DFT results

Calculations on Re7B3 (space group P63mc) with the bands' velocities (r²SCAN, with PBEsol's spin-orbit correction) yield a plasma energy ħω_p calculated with r2SCAN, including any SOC shift of 2.85 eV.

Calculations on Ta4C3 (space group P6_3/mmc) (spin-orbit: if heavy) with the bands' velocities (r²SCAN, with PBEsol's spin-orbit correction) yield a plasma energy ħω_p calculated with r2SCAN, including any SOC shift of 3.04 eV.